First-principles data

| Formula | Space group | System | Method | Result | observed |
|---|---|---|---|---|---|
| Sr$_{2}$NiIrIn$_{4}$ | Amm2 | - | DFT-r2SCAN | hull distance 31 meV atom⁻¹; cohesive energy (E$_{coh}$) 3.58 eV atom⁻¹; total DOS at the Fermi energy 0.47 per eV per atom; bare Sommerfeld coefficient 8.96 mJ/(mol K²); density 7.70 g/cm³; SOC-corrected formation energy -0.462 eV atom⁻¹ | - |
| InAlBAs3 | Cm | - | DFT-r2SCAN | frequency of the lowest Γ-point optical mode (negative values denote imaginary frequencies) 72.01 1/cm; average linear thermal expansion coefficient at 300 K 5.505 ppm/K; thermodynamic Grüneisen parameter γ$_{th}$ at 300 K 0.778; molar heat capacity at constant pressure and 300 K 129.84 J/(mol K); entropy S at T = 298.15 K 165.54 J/(mol K) | - |
| Y$_{3}$Mg$_{3}$PtGa$_{2}$ | P$\bar{6}$2m | - | DFT-r2SCAN | hull distance 0.0 meV atom⁻¹; cohesive energy (E$_{coh}$) 3.93 eV atom⁻¹; total DOS at the Fermi energy 0.56 per eV per atom; bare Sommerfeld coefficient 11.88 mJ/(mol K²); density 5.62 g/cm³; SOC-corrected formation energy -0.724 eV atom⁻¹ | - |
| Mn$_{2}$Co$_{21}$B$_{6}$ | Fm$\bar{3}$m | - | DFT-r2SCAN | average atomic volume at 300 K 9.88 Å^3/atom; ρ(300 K) 8.19 g/cm³; static bulk modulus 207 GPa; bulk modulus K at T = 0 K 202 GPa; bulk modulus K at T = 300 K 197 GPa; constant-pressure heat capacity at 300 K 658 J/(mol K) | - |
| germanium oxide (GeO$_{2}$) | Pbcn | element: Ge | harmonic phonons in HSE06 (as a correction to r2SCAN's) | HSE06 ratio of the top to the bottom of the first phonon gap (1 if gapless) 1; vibrational zero-point energy (ZPE) with the HSE06 hybrid functional 85.5 meV atom⁻¹; lattice vibrational entropy at 298 K from HSE06 harmonic phonons 39.3 J/(mol K); C$_{V}$ (298 K, harmonic, HSE06) 50.1 J/(mol K); Ge phonon band center from HSE06 289 1/cm; average Ge force constant calculated with the HSE06 hybrid functional 440 N/m | GeO2 (phase not stated): standard entropy = 13.21 cal/(mol K) (298 K); GeO2 (trigonal, C8 type, P3121): heat capacity = 52.09 J/(mol K) (298 K) |
| karelianite (vanadium trioxide) (V2O3) | - | - | PBEsol+DMFT | electronic specific heat coefficient 76.95 mJ/(mol K²) | - |
| 1T-tantalum diselenide (TaSe2) | - | - | r2SCAN+rVV10 | heat capacity C$_{v}$ at 50 K 23.1 J/(mol K); heat capacity C$_{v}$ at 100 K 49.5 J/(mol K); heat capacity C$_{v}$ at 200 K 66.6 J/(mol K); heat capacity C$_{v}$ at 298 K 71.1 J/(mol K) | - |
| TiTaO$_{4}$ | I4$_{1}$md | - | r2SCAN+U, quasi-harmonic to first order, at constant pressure, with the electrons' part, if any | heat capacity at constant pressure at 300 K (r2SCAN+U) 114.0 J/(mol K) | - |
| EuGa$_{2}$O$_{4}$ | Ama2 | - | DFT-r2SCAN | hull distance 78 meV atom⁻¹; cohesive energy (E$_{coh}$) 5.14 eV atom⁻¹; total DOS at the Fermi energy 0.32 per eV per atom; bare Sommerfeld coefficient 5.32 mJ/(mol K²); density 5.82 g/cm³ | - |
| PdZrO$_{3}$ | P$\bar{1}$ | - | PET-MAD, harmonic, on a structure that the potential relaxed and DFT didn't | upper-to-lower edge frequency ratio of the lowest phonon band gap (machine-learning potential, 1 if no gap) 1; MLIP zero-point energy E$_{ZPE}$ 67.0 meV atom⁻¹; S$_{vib}$ (298 K, MLIP) 95.0 J/(mol K) | - |
| GdPd | Cmcm | - | DFT-r2SCAN | hull distance 0.0 meV atom⁻¹; cohesive energy (E$_{coh}$) 4.91 eV atom⁻¹; total DOS at the Fermi energy 0.66 per eV per atom; bare Sommerfeld coefficient 3.12 mJ/(mol K²); density 9.58 g/cm³ | - |
| Sc2CuZn | Cmcm | - | DFT-r2SCAN | hull distance 3 meV atom⁻¹; cohesive energy (E$_{coh}$) 3.69 eV atom⁻¹; total DOS at the Fermi energy 0.50 per eV per atom; bare Sommerfeld coefficient 4.72 mJ/(mol K²); density 5.14 g/cm³ | - |
| BaCuTe$_{2}$ | P4/nmm | - | r2SCAN+rVV10 | hull distance 12 meV atom⁻¹; cohesive energy (E$_{coh}$) 3.92 eV atom⁻¹; total DOS at the Fermi energy 0.18 per eV per atom; bare Sommerfeld coefficient 1.72 mJ/(mol K²); density 6.24 g/cm³; SOC-corrected formation energy -1.081 eV atom⁻¹ | - |
| K3BP2 | C2/c | - | r2SCAN+rVV10 | heat capacity C$_{v}$ at 50 K 57.0 J/(mol K); heat capacity C$_{v}$ at 100 K 96.6 J/(mol K); heat capacity C$_{v}$ at 200 K 122.4 J/(mol K); heat capacity C$_{v}$ at 298 K 132.0 J/(mol K); heat capacity C$_{v}$ at 600 K 142.8 J/(mol K); heat capacity C$_{v}$ at 1000 K 147.0 J/(mol K) | - |
| Tl$_{2}$Co$_{3}$ScF$_{12}$ | C2/m | - | r2SCAN+U | hull distance 50 meV atom⁻¹; total DOS at the Fermi energy 0.47 per eV per atom; bare Sommerfeld coefficient 20.2 mJ/(mol K²); density 4.93 g/cm³; SOC-corrected formation energy -2.623 eV atom⁻¹ | - |
| Ni$_{3}$Pt$_{2}$Ag | Cm | - | PBEsol+DMFT | electronic specific heat coefficient 66.78 mJ/(mol K²) | - |
| SrInAl | C2/m | - | DFT-r2SCAN | hull distance 15 meV atom⁻¹; cohesive energy (E$_{coh}$) 3.04 eV atom⁻¹; total DOS at the Fermi energy 0.24 per eV per atom; bare Sommerfeld coefficient 1.71 mJ/(mol K²); density 4.63 g/cm³ | - |
| Sc3TaCo4 | P4/mmm | - | DFT-r2SCAN | hull distance 12 meV atom⁻¹; cohesive energy (E$_{coh}$) 5.16 eV atom⁻¹; total DOS at the Fermi energy 0.41 per eV per atom; bare Sommerfeld coefficient 7.76 mJ/(mol K²); density 7.50 g/cm³; SOC-corrected formation energy -0.295 eV atom⁻¹ | - |
| Ta$_{2}$CrFe | P4$_{2}$/mmc | - | PBEsol+DMFT | electronic specific heat coefficient 10.964 mJ/(mol K²) | - |
| Ba$_{3}$Zn$_{2}$As$_{4}$ | C2/m | - | r2SCAN+rVV10, harmonic | highest phonon frequency calculated with r2SCAN 244 1/cm; r2SCAN vibrational entropy at 298 K 373.5 J/(mol K); wavenumber of the largest imaginary mode at the r²SCAN level (written as negative, 0 if absent) 0 1/cm; square root of the one-axis MSD of zinc atoms at 0 K from vdW-corrected r²SCAN 0.0485 Å; centroid of the Zn-projected phonon DOS calculated with r2SCAN 127 1/cm; ⟨F⟩_Zn (r²SCAN) 69 N/m | - |
| SrMgCu | Immm | - | DFT-r2SCAN | hull distance 65 meV atom⁻¹; cohesive energy (E$_{coh}$) 2.50 eV atom⁻¹; total DOS at the Fermi energy 0.57 per eV per atom; bare Sommerfeld coefficient 4.05 mJ/(mol K²); density 3.63 g/cm³ | - |
| PdInSb | Fmmm | - | PBEsol+DMFT | electronic specific heat coefficient 2.502 mJ/(mol K²) | - |
| Ti$_{3}$Au$_{5}$ | P4/mmm | - | DFT-r2SCAN | hull distance 30 meV atom⁻¹; cohesive energy (E$_{coh}$) 4.35 eV atom⁻¹; total DOS at the Fermi energy 0.53 per eV per atom; bare Sommerfeld coefficient 10.00 mJ/(mol K²); density 13.81 g/cm³; SOC-corrected formation energy -0.488 eV atom⁻¹ | - |
| Mn$_{2}$Ge | P6$_{3}$/mmc | - | DFT-r2SCAN | average atomic volume at 300 K 14.68 Å^3/atom; ρ(300 K) 6.88 g/cm³; static bulk modulus 84 GPa; bulk modulus K at T = 0 K 82 GPa; bulk modulus K at T = 300 K 78 GPa; constant-pressure heat capacity at 300 K 73.5 J/(mol K) | - |
| Rh$_{6}$Zn$_{5}$Sn | Cmmm | - | DFT-r2SCAN | hull distance 0.0 meV atom⁻¹; cohesive energy (E$_{coh}$) 4.11 eV atom⁻¹; total DOS at the Fermi energy 0.34 per eV per atom; bare Sommerfeld coefficient 9.6 mJ/(mol K²); density 10.64 g/cm³; SOC-corrected formation energy -0.498 eV atom⁻¹ | - |
| Y12Ni6Pt | Im-3 | - | DFT-r2SCAN | hull distance 55 meV atom⁻¹; cohesive energy (E$_{coh}$) 4.72 eV atom⁻¹; total DOS at the Fermi energy 0.94 per eV per atom; bare Sommerfeld coefficient 42.2 mJ/(mol K²); density 6.06 g/cm³; SOC-corrected formation energy -0.346 eV atom⁻¹ | - |
| WMoTe$_{2}$S$_{2}$ | P$\bar{6}$m2 | - | r2SCAN+rVV10 | vibrational entropy at 50 K 16.2 J/(mol K); vibrational entropy at 100 K 53.4 J/(mol K); vibrational entropy at 200 K 122.4 J/(mol K); vibrational entropy at 298 K 174.0 J/(mol K); vibrational entropy at 600 K 273.0 J/(mol K); vibrational entropy at 1000 K 348.0 J/(mol K) | - |
| ZrTi3Zn4 | P4/mmm | - | DFT-r2SCAN | hull distance 38 meV atom⁻¹; cohesive energy (E$_{coh}$) 3.44 eV atom⁻¹; total DOS at the Fermi energy 0.22 per eV per atom; bare Sommerfeld coefficient 4.08 mJ/(mol K²); density 6.41 g/cm³ | - |
| magnesium metagermanate ilmenite (MgGeO3) | - | element: O | harmonic phonons in HSE06 (as a correction to r2SCAN's) | HSE06 ratio of the top to the bottom of the first phonon gap (1 if gapless) 1; vibrational zero-point energy (ZPE) with the HSE06 hybrid functional 79.9 meV atom⁻¹; lattice vibrational entropy at 298 K from HSE06 harmonic phonons 69.0 J/(mol K); C$_{V}$ (298 K, harmonic, HSE06) 87.0 J/(mol K); average vibrational frequency of oxygen atoms with the HSE06 hybrid functional 509 1/cm; average O force constant calculated with the HSE06 hybrid functional 269 N/m | MgGeO3 (phase not stated): standard entropy = 70.5 J/(mol K) (298 K) |
| stannous bromide (SnBr$_{2}$) | Pnma | - | r2SCAN+rVV10 | vibrational entropy at 50 K 33.0 J/(mol K); vibrational entropy at 100 K 71.7 J/(mol K); vibrational entropy at 200 K 119.4 J/(mol K); vibrational entropy at 298 K 148.5 J/(mol K); vibrational entropy at 600 K 200.1 J/(mol K); vibrational entropy at 1000 K 238.2 J/(mol K) | standard entropy = 34.9 cal/(mol K) (single crystal, 298 K) |
| Sc$_{2}$GaTiO$_{6}$ | R$\bar{3}$ | - | PET-MAD, harmonic, at constant volume, on a structure that the potential relaxed and DFT didn't | harmonic heat capacity at 298 K by a learned potential 189 J/(mol K) | - |
| K$_{4}$TlCe$_{3}$Se$_{8}$ | R$\bar{3}$m | - | r2SCAN+rVV10 | hull distance 28 meV atom⁻¹; cohesive energy (E$_{coh}$) 4.24 eV atom⁻¹; total DOS at the Fermi energy 1.01 per eV per atom; bare Sommerfeld coefficient 38.2 mJ/(mol K²); density 4.80 g/cm³; SOC-corrected formation energy -1.689 eV atom⁻¹ | - |